First-principles data

| Formula | Space group | System | Method | Result | lab value |
|---|---|---|---|---|---|
| AgAlSe2 | Cm, No. 8 | - | r2SCAN meta-GGA | density 4.850 g/cm³; mean distance to the nearest neighbour 2.414 Å | AgAlSe2 (chalcopyrite, I-42d): density 5.07 g/cm³ (X-ray) |
| ZrO(SeO3) | Pnma, No. 62 | - | r2SCAN+D4 | density 4.36 g/cm³; energy above competing phases 15 meV/atom | - |
| Hf2Ta6C6N3 | C2/m, No. 12 | - | r2SCAN meta-GGA | density 13.02 g/cm³; cohesive energy 8.00 eV/atom; states at Fermi level 0.248 per eV per atom | - |
| TaV2C2 | R3m | no spin | r2SCAN meta-GGA | density 9.21 g/cm³; cohesive energy 7.06 eV/atom; states at Fermi level 0.507 per eV per atom | - |
| Ir2Sn3 | P-3m1, No. 164 | - | r2SCAN meta-GGA | density 12.36 g/cm³; energy above competing phases 147 meV/atom; cohesive energy 4.94 eV/atom; states at Fermi level 0.30 per eV per atom | - |
| Hf2SiAsTe2 | P-4m2, No. 115 | - | r2SCAN meta-GGA | density 8.30 g/cm³; energy above competing phases 52 meV/atom; cohesive energy 4.96 eV/atom; states at Fermi level 0.21 per eV per atom | - |
| ScNiAs | F-43m, No. 216 | - | r2SCAN meta-GGA | density 6.082 g/cm³; mean distance to the nearest neighbour 2.511 Å; lattice constant a 5.799 Å; mean distance from the Ni site to its 8 nearest neighbours 2.511 Å | - |
| Ca5Ge3O | I4/mcm, No. 140 | - | r2SCAN meta-GGA | density 3.28 g/cm³; energy above competing phases 99 meV/atom; cohesive energy 3.97 eV/atom; states at Fermi level 0.10 per eV per atom | - |